Simulation summary

ZrGe2O6 in #162 by r²SCAN+D3(BJ) -> unit cell volume 93.44 Å³, number of formula units Z 1
BaGe(BO3)2 in #148 by PBE -> volume of the unit cell (hexagonal axes, 30 atoms) 363.0 Å³
Nb2Zr2C3 (niobium zirconium carbide) in #160 by PBEsol -> unit cell volume (hexagonal axes, 21 atoms) 278.4 Å³, volume per atom 13.26 Å³
Mo3Cr3Si2 (molybdenum chromium silicide) in #155 by r²SCAN -> unit cell volume (hexagonal axes) 313.4 Å³, number of formula units Z 3
InSiO3 in #162 by HSE06 -> unit-cell volume (Z = 2) 133.0 Å³, volume per atom 13.30 Å³
CaZrN2 in R-3m by PBEsol -> volume of the conventional unit cell (hexagonal axes) 155.9 Å³, number of atoms in the cell 12
PbSnO2 in P4mm by rev-vdW-DF2 -> cell volume 75.92 Å³, number of atoms in the cell 4
Y2SiO5 (yttrium oxyorthosilicate) in #14 by r²SCAN -> volume of the conventional unit cell (32 atoms) 399.7 Å³, volume per atom 12.49 Å³
Li-Ag compound LiAg in #63 by r²SCAN -> cell volume 132.6 Å³, number of formula units Z 4
C22F14 (tetradecafluoropentacene) in #12 by r²SCAN+rVV10 -> volume of the conventional unit cell 848.9 Å³, number of formula units Z 2
AgCu3O4 in Cmmm by r²SCAN -> cell volume (Z = 2) 187.7 Å³, volume per atom 11.73 Å³
Ti2Fe3Ge (titanium iron germanide) in #194 by r²SCAN -> unit cell volume 160.9 Å³, number of formula units Z 2, volume per atom 13.41 Å³
orthorhombic tridymite (silicon(IV) oxide) in #20 by PBE -> cell volume (24 atoms) 377.4 Å³, volume per atom 15.72 Å³
BaPbSn2O6 (barium lead tin oxide) in #121 by PBE -> volume of the conventional unit cell (Z = 2) 284.9 Å³
Rb2TaSBr5 in I4mm by PET-OMAD-S (machine-learned potential) -> unit cell volume (Z = 2) 563.7 Å³
KTmCdBr6 (potassium thulium cadmium bromide) in #163 by r²SCAN+rVV10 -> unit cell volume 607.7 Å³, number of atoms in the cell 18
LaY2Lu3N6 (lanthanum yttrium lutetium nitride) in #12 by PBEsol -> conventional cell volume (24 atoms) 343.4 Å³
CsLa27As26 (cesium lanthanum arsenide) in #221 by r²SCAN+rVV10 -> conventional cell volume (54 atoms) 1409 Å³
Tl2TeO4 in #139 by r²SCAN -> unit cell volume (Z = 2) 231.6 Å³
SrFe2F6 (strontium iron fluoride) in #12 by r²SCAN+U -> volume of the unit cell (Z = 2) 265.9 Å³
W3Mo in R-3m by rSCAN -> cell volume (hexagonal axes) 188.3 Å³, number of formula units Z 3
ordered Ga2SSe1.5Te0.5 in #6 by r²SCAN+D3(BJ) -> unit cell volume 228.3 Å³, number of atoms in the cell 10
Ag (metallic silver) in #225 by GFN1-xTB (tight binding) -> unit-cell volume 75.60 Å³, number of atoms in the cell 4
VMo3N4 (vanadium molybdenum nitride) in #187 by PBEsol -> unit cell volume (8 atoms) 75.52 Å³
RhH (rhodium monohydride) in #225 by r²SCAN -> unit-cell volume 65.12 Å³, number of formula units Z 4
TaWN2 in P-6m2 by PET-OMAD-S (machine-learned potential) -> unit cell volume (Z = 1) 41.48 Å³
InAl2AsSb2 in #8 by PBEsol -> volume of the unit cell 342.2 Å³, number of atoms in the cell 12
double perovskite lanthanum magnesium titanate by revTPSS -> unit cell volume 244.2 Å³, number of atoms in the cell 20, volume per atom 12.21 Å³
BaPtAs in P-6m2 by r²SCAN -> unit-cell volume (Z = 1) 78.21 Å³
Nd2TiO5 (neodymium titanium oxide) in #14 by PBEsol -> unit-cell volume 473.3 Å³, number of formula units Z 4
rhombohedral K2Sn2O3 in R-3m by r²SCAN -> volume of the conventional unit cell (hexagonal axes) 446.7 Å³, number of formula units Z 3
FeOsTe4 (iron osmium telluride) in #10 by r²SCAN -> unit-cell volume 133.8 Å³, number of formula units Z 1